Calculated properties

We ran derived from HSE06, and from the study of self-trapping (r²SCAN, with the carrier's self-interaction removed), with any spin-orbit correction on monoclinic BiTeO4 (space group Cc) and found that its calculated self-trapped electron level above the VBM (any SOC correction included in the gap) is 1.52 eV.
When cubic Ba2ZnMoO6 (space group Fm-3m) is calculated with derived from HSE06, and from the study of self-trapping (r²SCAN, with the carrier's self-interaction removed), with any spin-orbit correction, the calculated self-trapped electron level above the VBM (any SOC correction included in the gap) is 2.44 eV.